First-principles data

r2SCAN+rVV10 predicts that tetragonal BaSrTi2O6(110) [perovskite (100)] covered by hexagonal NbB2(11-20) has a shortest nearest-neighbor distance across the interface of 1.99 Å and an interfacial dipole shift of 0.61 eV. r2SCAN+rVV10 predicts that tetragonal AlInAs2(001) [zincblende (100)] covered by fcc Rh(100) has a shortest nearest-neighbor distance across the interface of 2.38 Å and an interfacial dipole shift of 1.11 eV. r2SCAN+rVV10 predicts that orthorhombic PdP2O6(010) covered by cubic AlAs(100) has a shortest nearest-neighbor distance across the interface of 1.76 Å. r2SCAN+rVV10 gives I4/mmm WSi2(001) on Cccm SrGa2Te4(010) a shortest nearest-neighbor distance across the interface of 2.78 Å and an interfacial dipole shift of 1.18 eV. r2SCAN+rVV10 gives P63/mmc Hf2S(0001) on Pmn21 Cu2ZnSiS4(110) a shortest nearest-neighbor distance across the interface of 2.49 Å and an interfacial dipole shift of -0.28 eV. r2SCAN+rVV10 gives I4/m Ti5Te4(110) on I4/mmm Ba2ZrO4(110) a shortest nearest-neighbor distance across the interface of 1.96 Å and an interfacial dipole shift of 1.91 eV. r2SCAN+rVV10 predicts that I-4 ZnAl2Se4(100) on I-42d SiO2(110), fit 2 has a shortest nearest-neighbor distance across the interface of 1.72 Å. r2SCAN+rVV10 gives cubic SrTiO3(110) covered by γ′-Cu3Al(001) a shortest nearest-neighbor distance across the interface of 1.81 Å and an interfacial dipole shift of 0.607 eV. r2SCAN+rVV10 predicts that rock-salt MgO(100) covered by orthorhombic YSi(001) has a shortest nearest-neighbor distance across the interface of 2.41 Å and an interfacial dipole shift of 1.06 eV. r2SCAN+rVV10 predicts that cubic ZnSe(110) covered by hexagonal Hf5Ge3(10-10) has a shortest nearest-neighbor distance across the interface of 2.64 Å and an interfacial dipole shift of -0.514 eV. r2SCAN+rVV10 predicts that I-4 Ni3P(110) on Fd-3m Si(110) has a shortest nearest-neighbor distance across the interface of 2.22 Å and an interfacial dipole shift of -0.0681 eV. r2SCAN+rVV10 predicts that Fd-3m MgCu2(100) on R-3c AlF3(01-12) has a shortest nearest-neighbor distance across the interface of 1.96 Å and an interfacial dipole shift of -2.12 eV. r2SCAN+rVV10 predicts that rhombohedral Ba3Nb2O8(01-15) covered by hexagonal Tb(0001), lattice match 2 has a shortest nearest-neighbor distance across the interface of 2.19 Å and an interfacial dipole shift of 1.04 eV. r2SCAN+rVV10 predicts that tetragonal BaTiO3(100) covered by L12 HfIr3(100) has a shortest nearest-neighbor distance across the interface of 2.07 Å and an interfacial dipole shift of 0.33 eV. r2SCAN+rVV10 predicts that I4/mmm MoSi2(110) on I4/mmm La2O2Te(103), fit 4 has a shortest nearest-neighbor distance across the interface of 1.73 Å and an interfacial dipole shift of 1.28 eV. r2SCAN+rVV10 predicts that Fd-3m LaRu2(100) on Amm2 BaTiO3(100) has a shortest nearest-neighbor distance across the interface of 2.30 Å and an interfacial dipole shift of -0.44 eV. r2SCAN+rVV10 gives hexagonal AlN(10-10) covered by α-Ti3AlC2(0001), lattice match 4 a shortest nearest-neighbor distance across the interface of 2.10 Å and an interfacial dipole shift of 1.31 eV. r2SCAN+rVV10 predicts that hexagonal AlN(11-20) covered by hcp Er(10-10), lattice match 4 has a shortest nearest-neighbor distance across the interface of 2.28 Å and an interfacial dipole shift of 0.0429 eV. r2SCAN+rVV10 gives rhombohedral Bi2Te2Se(0001) covered by cubic TiRu(111) a shortest nearest-neighbor distance across the interface of 2.74 Å. r2SCAN+rVV10 predicts that R-3m Bi(01-12) on Fm-3m NaI(110) has a shortest nearest-neighbor distance across the interface of 3.52 Å and an interfacial dipole shift of 0.145 eV. r2SCAN+rVV10 predicts that wurtz-stannite Cu2CdSiS4(110) covered by rhombohedral Pt3Te4(0001) has a shortest nearest-neighbor distance across the interface of 3.04 Å and an interfacial dipole shift of -0.25 eV. r2SCAN+rVV10 predicts that cubic C(100) covered by orthorhombic CoB(210) has a shortest nearest-neighbor distance across the interface of 1.58 Å. r2SCAN+rVV10 predicts that cubic C(111) covered by hexagonal ZnO(0001)A has a shortest nearest-neighbor distance across the interface of 1.35 Å. r2SCAN+rVV10 gives chalcopyrite MgGeP2(110) covered by cubic ZrRh3(110) a shortest nearest-neighbor distance across the interface of 2.23 Å and an interfacial dipole shift of -0.33 eV. r2SCAN+rVV10 gives cubic TaN(100) covered by L12 ThRh3(100) a shortest nearest-neighbor distance across the interface of 2.32 Å and a work function difference (ThRh3 minus TaN) of 1.69 eV. r2SCAN+rVV10 predicts that trigonal SnSe2(0001) covered by rock-salt InTe(111) has a shortest nearest-neighbor distance across the interface of 2.59 Å and an interfacial dipole shift of -1.20 eV. r2SCAN+rVV10 predicts that Fm-3m LaSe(100) on I4/mmm BaO2(001) has a shortest nearest-neighbor distance across the interface of 2.19 Å and an interfacial dipole shift of 0.462 eV. r2SCAN+rVV10 gives rhombohedral KYS2(0001) covered by fcc Pb(111), lattice match 2 a shortest nearest-neighbor distance across the interface of 3.53 Å and an interfacial dipole shift of 1.68 eV. r2SCAN+rVV10 predicts that cubic ScAuSn(110) covered by cubic HfW2(110) has a shortest nearest-neighbor distance across the interface of 2.69 Å and an interfacial dipole shift of -0.28 eV. r2SCAN+rVV10 gives Pm-3n V3Sn(110) on F-43m BN(110) a shortest nearest-neighbor distance across the interface of 2.01 Å and an interfacial dipole shift of -1.36 eV. r2SCAN+rVV10 predicts that pyrochlore Ca2Nb2O7(110) covered by fluorite-type NiSi2(110) has a shortest nearest-neighbor distance across the interface of 1.70 Å and an interfacial dipole shift of 0.71 eV. r2SCAN+rVV10 gives tetragonal LaOF(100) covered by cubic NdB6(111) a shortest nearest-neighbor distance across the interface of 2.32 Å and an interfacial dipole shift of 1.94 eV.